DFT results

tetragonal BeOsPb [#107] | N12 | lowest zone-centre optic mode frequency (negative when imaginary) 69.20 cm⁻¹
R-3m Bi(01-12) on I-42m Zr3GeO8(103) | r²SCAN+rVV10 | shortest interatomic distance across the interface 2.60 angstrom | interfacial dipole -1.22 eV